First-principles data

* LAMOX (P1, #1): r2SCAN meta-GGA net magnetic moment 0.00 μB per formula unit
* Ag2MnO2 (C2/m, #12): r²SCAN+rVV10 net magnetic moment 0.00 μB per formula unit
* Ca3N2 (P-3m1): r2SCAN meta-GGA net magnetic moment 0.00 μB per formula unit
* CsSnBi (Pnma, #62): r2SCAN meta-GGA total spin moment 0.00 μB per formula unit
* Cs2HgTcBr6 (Fm-3m, #225): r2SCAN meta-GGA total spin moment 0.00 μB/formula unit
* NaGdOs3Si3 (P4/nmm, #129): r2SCAN meta-GGA (remark: the magnetic order is undecided) net magnetic moment 7.06 μB per formula unit
* GaAl6Sb7 (R3m, #160): r2SCAN meta-GGA magnetic moment 0.00 μB per formula unit
* Co3Zn2 (P4/mmm, #123): GGA-PBEsol (remark: doubtful; another spin order may be lower) total magnetic moment per formula unit 3.74 μB
* BaIrSi3 (I4mm, #107): r2SCAN meta-GGA total magnetic moment 0.00 μB/formula unit
* α-TiCl3 (R-3): r²SCAN+rVV10 magnetic moment per formula unit 1.0 μB
* Co2S (Fm-3m, #225): GGA-PBE total magnetic moment 0.26 μB/formula unit
* Sr2CrO3 (Immm, #71): HSE06 hybrid DFT (remark: other calculations of this phase find no net moment) total magnetic moment 4.00 μB per formula unit
* EuGa2Al2 (I4/mmm): HSE06 hybrid DFT total spin moment per formula unit 7.06 μB
* Co5GaAl4 (P4/mmm): r2SCAN meta-GGA total spin moment 0.00 μB per formula unit
* Fe3Pt2Co3 (P-4m2): GGA-PBEsol (remark: another spin order may be lower) total magnetic moment 13.63 μB per formula unit
* Ni3Pd3Ge2Si (P-62m, #189): DFT-LDA magnetic moment 0.00 μB per formula unit